Computed values

DFT-r2SCAN predicts that Ti<sub>5</sub>IrZn<sub>4</sub> [P4/mmm] has a calculated E<sub>gap</sub> with SO coupling of 0.00 eV.
DFT-r2SCAN gives ScPd<sub>2</sub>Au<sub>6</sub> [C2/m] a calculated E<sub>gap</sub> with SO coupling of 0.00 eV.
r2SCAN+rVV10 gives Cs<sub>2</sub>Pa<sub>2</sub>PuTe<sub>6</sub> [C2/m] a calculated E<sub>gap</sub> with SO coupling of 0.00 eV.
DFT-r2SCAN predicts that Hf<sub>3</sub>NiC [Cmcm] has a calculated E<sub>gap</sub> with SO coupling of 0.00 eV.
DFT-r2SCAN predicts that Ca<sub>2</sub>Pt<sub>6</sub>Si [C2/m] has a calculated E<sub>gap</sub> with SO coupling of 0.00 eV.
DFT-HSE06 gives a random mixed crystal of In<sub>0.75</sub>Sc<sub>0.25</sub>TaO<sub>4</sub> [P2/c] a calculated E<sub>gap</sub> with SO coupling of 5.36 eV, a calculated minimum vertical gap between the valence and conduction bands of 5.67 eV and a calculated band gap bowing parameter of 0.72 eV.
DFT-r2SCAN predicts that LaHfAu<sub>2</sub>Ga<sub>2</sub> [P-6m2] has a calculated E<sub>gap</sub> with SO coupling of 0.00 eV.
DFT-HSE06 gives Ba<sub>2</sub>AgBiO<sub>6</sub> [Fm-3m] a calculated E<sub>gap</sub> with SO coupling of 0.00 eV.
DFT-r2SCAN gives Pr2Re3B6 [C2/c] (remark: 4f levels left out) a calculated E<sub>gap</sub> with SO coupling of 0.00 eV.
DFT-r2SCAN predicts that YMg3Au4 [P4/mmm] has a calculated E<sub>gap</sub> with SO coupling of 0.00 eV.
DFT-r2SCAN gives HfMnB<sub>4</sub> [P6/mmm] a calculated E<sub>gap</sub> with SO coupling of 0.00 eV.
DFT-r2SCAN predicts that CoIr<sub>4</sub> [R-3m] has a calculated E<sub>gap</sub> with SO coupling of 0.00 eV.
DFT-HSE06 gives Ba<sub>2</sub>MgSn<sub>3</sub> [Cm] a calculated E<sub>gap</sub> with SO coupling of 0.00 eV.
DFT-r2SCAN gives SrAu6Ga4 [P-6m2] a calculated E<sub>gap</sub> with SO coupling of 0.00 eV.
DFT-r2SCAN predicts that LaAuGa<sub>2</sub> [Cmcm] has a calculated E<sub>gap</sub> with SO coupling of 0.00 eV.
r2SCAN+rVV10 gives SnTeSe4 [P2/m] a calculated E<sub>gap</sub> with SO coupling of 0.00 eV.
DFT-HSE06 predicts that Ca<sub>2</sub>IrPtN [P4/mmm] has a calculated E<sub>gap</sub> with SO coupling of 0.00 eV.
dielectric-dependent hybrid r2SCAN predicts that CdF2 [Fm-3m] has a calculated E<sub>CBM</sub> − E<sub>VBM</sub> with spin-orbit coupling of 7.83 eV. In experiments on it, the band gap is 8.0 eV (cubic fluorite).
DFT-r2SCAN gives RbTl<sub>4</sub>Np<sub>3</sub>O<sub>12</sub> [Im-3m] a calculated E<sub>gap</sub> with SO coupling of 0.00 eV.
DFT-HSE06 gives a random mixed crystal of Ba<sub>3</sub>V<sub>1.5</sub>P<sub>0.5</sub>O<sub>8</sub> [R-3m] a calculated E<sub>gap</sub> with SO coupling of 5.31 eV, a calculated minimum vertical gap between the valence and conduction bands of 5.51 eV and a calculated band gap bowing parameter of 3.50 eV.
DFT-r2SCAN gives Ti<sub>3</sub>Ta<sub>4</sub>W<sub>2</sub> [P-1] a calculated E<sub>gap</sub> with SO coupling of 0.00 eV.
DFT-r2SCAN predicts that Pd<sub>7</sub>Ge<sub>2</sub>Sb [I4/mmm] has a calculated E<sub>gap</sub> with SO coupling of 0.00 eV.
DFT-r2SCAN gives ordered Hf<sub>0.25</sub>Ti<sub>0.75</sub> [Cmcm] a calculated E<sub>gap</sub> with SO coupling of 0.00 eV.
DFT-r2SCAN gives ordered Hf<sub>0.5</sub>Ti<sub>1.5</sub>Ni [Cmcm] a calculated E<sub>gap</sub> with SO coupling of 0.00 eV.
DFT-HSE06 predicts that LaTa<sub>3</sub>O<sub>9</sub> [C2/m] has a calculated E<sub>gap</sub> with SO coupling of 3.79 eV. Measurements on LaTa3O9 (perovskite) find a band gap of 3.87 eV.
HSEsol predicts that Ca<sub>6</sub>La<sub>5</sub>InGa<sub>18</sub>O<sub>6</sub>S<sub>36</sub> [P1] has a calculated E<sub>gap</sub> with SO coupling of 2.42 eV, a crystallographic density D<sub>x</sub> of 3.87 g/cc and an E<sub>hull</sub> (compound itself excluded from the hull) of 20 meV atom⁻¹.
DFT-r2SCAN gives CuTa<sub>2</sub>O<sub>6</sub> (copper(II) tantalate) [Pmmm] a calculated E<sub>gap</sub> with SO coupling of 1.14 eV. In the lab, CuTa2O6 (phase not stated) shows a band gap of 2.4 eV (approximate).
DFT-HSE06 gives a random alloy of Zn0.933Mg0.067O [P63mc] a calculated E<sub>gap</sub> with SO coupling of 2.66 eV and a calculated band gap bowing parameter of 0.42 eV.
DFT-r2SCAN predicts that Ba4Pd3Au [Pmm2] has a calculated E<sub>gap</sub> with SO coupling of 0.00 eV.
DFT-r2SCAN gives Mg<sub>6</sub>Au<sub>10</sub>Zn [P-31m] a calculated E<sub>gap</sub> with SO coupling of 0.00 eV.
HSEsol gives Mg<sub>11</sub>Cd<sub>6</sub>Zn<sub>12</sub>GeSe<sub>30</sub> [P1] a calculated E<sub>gap</sub> with SO coupling of 1.36 eV.
DFT-r2SCAN gives InSn4Bi [C2/m] a calculated E<sub>gap</sub> with SO coupling of 0.00 eV.